Computed values

Task: estimate the HSE06 hybrid DFT result for SiGeC3 (Cm, #8).
Answer: ω_max(Γ) of the simulation cell 983.2 cm⁻¹

Q: What does SevenNet-l3i5 (machine-learned potential) give for Pt4S (P-421c, #114)?
A: The ω_max(Γ) of the simulation cell is 307.8 cm⁻¹.